Computed values

crystal & space group & method & remark & net moment m per formula unit [μ_B] \\
\hline
Fe$_{5}$Co$_{6}$In & Immm & PBEsol & another spin order may be lower & 23.30 \\